Computed values

r2SCAN+rVV10 predicts that CrPdSe4 in #12 has a work function of the layer of 5.88 eV, a layer thickness between outermost atomic planes of 2.98 Å, a bulk interlayer spacing of 5.27 Å and a shortest distance between atoms in adjacent layers of 3.29 Å.